Computed values

According to PET-MAD-S 1.6 (machine-learned potential), SbSe$_{2}$ (No. 194) (remark: doubtful: it includes the strain energy of another functional's geometry) has an energy difference ΔE with respect to the C2/m phase of 263.9 meV/atom.